Computed values

NiFe (P2/m, No. 10) was studied in EAM (force field), where its unit-cell volume equals 84.10 Å³, its number of formula units Z equals 4 and its volume per atom equals 10.51 Å³.